Simulation summary

Task: estimate the PET-OMat-S (machine-learned potential) result for C6 Si1 Sn3 (R3m, no. 160).
Answer: unit cell volume (hexagonal axes) 398.3 Å³ and number of formula units Z 3